Formula  Space group  System  Functional  Computed bandgap [eV]
Cs5AuO2Te  P4/mmm  +0.75% uniaxial strain along [001]  PBEsol  1.18